DFT results

| crystal | symmetry | theory | spectral width of the hyperbolic regime [eV] | average interband contribution to Im(ε) in the 800–2500 nm range |
|---|---|---|---|---|
| InZnPt2 | I4/mmm, #139 | r²SCAN | 0.00 | 12 |